DFT results

## monoclinic Ag2CdGaF8 [#10]
r2SCAN results
magnetisation: 0.068 T

## diamond-cubic germanium, substitutional C dopant next to a vacancy (C_{Ge}–V_{Ge})
HSE06 results
remark: another spin is within 0.1 eV
net spin moment (charge 0): 0 μB
net spin moment (charge -1): 1 μB

## triclinic Rb2TlTiI6 [#2]
HSE06 results
computed band gap: 2.35 eV

## triclinic C20H40CuN6O8 [#2]
HSE06 results
computed band gap: 4.04 eV

## Ir3Ni [P4/mmm], (110) surface, 3.8 Å film
r2SCAN+rVV10 results
work function: 5.65 eV

## CsLuZnF6 [P312]
PET-MAD-S 1.6+D3(BJ) (machine-learned potential) results
formation energy: -3.48 eV per atom

## rhombohedral CdCoF6 [#148]
r2SCAN+U results
elastic constant (C11): 55.6 GPa
elastic constant (C12): 8.6 GPa
elastic constant (C13): 29.0 GPa
elastic constant (C33): 74.9 GPa
elastic constant (C44): 36.4 GPa
elastic constant (C14): -16.1 GPa

## Fm-3m Pt(100) on I41/amd HfSiO4(110)
r2SCAN+rVV10 results
remark: this method failed a lab check: work of separation
work of separation: 1.02 J/m²

## Co5Pt [Cmmm]
r2SCAN results
colour CIELAB (L*): 84
colour CIELAB (a*): 0.00
colour CIELAB (b*): 2
colour CIELAB (C*): 2

## Zr2Fe21B6 [Fm-3m]
r2SCAN results
states at the Fermi level: 0.52 per eV per atom

## rhombohedral Ba2Cu12Zn5 [#166]
r2SCAN results
width of hyperbolic range: 0.00 eV
mean interband ε2 from 800 to 2500 nm: 54

## monoclinic Ca4Ta2O9 [#14], antisite Ta on the Ca sublattice (Ta_{Ca}), Wyckoff 2d, x = 0.5, y = 0, z = 0.5
HSE06 results
remark: further charges may be stable
transition level above valence band (+3/+2): 4.73 eV
transition level below conduction band (+3/+2): 0.85 eV
transition level above valence band (+2/+1): 5.07 eV
transition level below conduction band (+2/+1): 0.51 eV
transition level above valence band (+1/0): 5.18 eV
transition level below conduction band (+1/0): 0.40 eV

## cubic Ra2CmSbO6 [#225]
r2SCAN results
sizes of spin moments (with spin-orbit coupling, Cm): 6.16 μB

## CaMg4Ge3 [P4/mmm]
r2SCAN results
shear modulus: 35.4 GPa
Young's modulus: 87.4 GPa
Poisson ratio: 0.23
density: 3.37 g/cm³
hydrostatic bulk modulus: 54.8 GPa
universal anisotropy index: 0.27

## SrFeTeO6 [C2], neutral Te vacancy
r2SCAN+U results
change of the net moment by a vacancy: 0.00 μB

## tetragonal CaPdGa2Al4 [#123]
r2SCAN results
colour CIELAB (L*): 74
colour CIELAB (a*): 3
colour CIELAB (b*): -8
colour CIELAB (C*): 8

## monoclinic FrPtCl5F [#8]
r2SCAN results
formation energy: -1.11 eV per atom

## tetragonal La2CoInGa [#123]
r2SCAN results
reflectance (450 nm): 56 %
reflectance (550 nm): 55 %
reflectance (633 nm): 52 %
reflectance (650 nm): 53 %

## rhombohedral Ba2BiNbO6 [#148], hole carriers
HSE06 with spin–orbit coupling results
Seebeck coefficient at 900 K (doping 1e+18 per cm³): 656 μV/K
Seebeck coefficient at 900 K (doping 1e+19 per cm³): 458 μV/K
Seebeck coefficient at 900 K (doping 1e+20 per cm³): 267 μV/K
Seebeck coefficient at 900 K (doping 1e+21 per cm³): 111 μV/K

## monoclinic LiIn2NpCl6 [#12]
r2SCAN+U results
site moments (Np): 3.69 μB

## tetragonal Sc2Au2Al [#127]
r2SCAN results
electrons per atom (filled shells, Sc 3d): 1.9
band centre from the Fermi level (filled shells, Sc 3d): -2.36 eV
electrons per atom (filled shells, Au 5d): 9.5
band centre from the Fermi level (filled shells, Au 5d): -5.46 eV
electrons per atom (filled shells, Al 3p): 2.6
band centre from the Fermi level (filled shells, Al 3p): -2.61 eV

## orthorhombic Li5NBr2 [#71], (011) slab, LiBr termination above Li, from the bulk band edges
HSE06 results
surface ionization energy: 4.60 eV

## monoclinic scandium aluminate [#11]
r2SCAN results
elastic constant (C44): 119 GPa
elastic constant (C55): 73.2 GPa
elastic constant (C66): 68.0 GPa
elastic constant (C15): -19.7 GPa
elastic constant (C25): 4.6 GPa
elastic constant (C35): 18.0 GPa

## orthorhombic NiAl2Si2 [#71]
HSE06 results
computed band gap: 0.00 eV

## Al4Bi2O9 [Pbam, #55], Al on the Bi site, in the growth that favours it most
r2SCAN with HSE06 band edges results
remark: further charges may be stable
formation energy with Fermi level in mid gap: 1.63 eV

## amorphous HfO2, Os on Hf's site, mean over sites
HSE06 results
remark: this method missed its lab check; a learned potential made the glass
vertical level above valence band (charge -1 to -2): 5.02 eV
vertical level below conduction band (charge -1 to -2): 0.60 eV
vertical level above valence band (charge -2 to -1): 2.95 eV
vertical level below conduction band (charge -2 to -1): 2.67 eV

## monoclinic Ti4Rh2In5 [#10]
r2SCAN results
elastic constant (C11): 187 GPa
elastic constant (C12): 61.6 GPa
elastic constant (C13): 71.0 GPa
elastic constant (C22): 168 GPa
elastic constant (C23): 79.2 GPa
elastic constant (C33): 194 GPa

## rhombohedral CaC6 [#166], hole carriers
r2SCAN with spin–orbit coupling results
remark: The undoped crystal's own electrons and holes change the coefficient by 10 μV/K or more up to 10²¹ per cm³ at 300 K, up to 10²¹ at 600 K and up to 10²¹ at 900 K, and the second set's often at heavier doping and lower temperature too. Those values, of which some even have their sign reversed, hang on the overlap, and on giving electrons and holes the same relaxation time. r2SCAN can close a real gap. HSE06 gives these bands no gap
Seebeck coefficient at 300 K (doping 1e+18 per cm³): -2 μV/K
Seebeck coefficient at 300 K (doping 1e+19 per cm³): -2 μV/K
Seebeck coefficient at 300 K (doping 1e+20 per cm³): -2 μV/K
Seebeck coefficient at 300 K (doping 1e+21 per cm³): -2 μV/K

## tetragonal ScMgZrTi [#99]
r2SCAN results
states at the Fermi level per eV per atom of its element (Sc 3d): 0.92
states at the Fermi level per eV per atom of its element (Zr 4d): 0.73
states at the Fermi level per eV per atom of its element (Ti 3d): 0.70

## MgCu2-type YPt2(100)/cubic K2O(111) interface
r2SCAN+rVV10 results
remark: this method failed a lab check: work of separation
work of separation: 1.56 J/m²

## P4/mmm Ba2Nb5O9(001) on P63/mmc Ti2AlC(0001)
r2SCAN+rVV10 results
work of separation: 2.46 J/m²
shortest distance across: 2.10 Å
contact potential: -1.74 eV

## zincblende beryllium sulfide, substitutional Sn impurity at the Be site (Sn_{Be}), 1 out of 27
SevenNet-l3i5 (machine-learned potential) results
substitution energy: 2.38 eV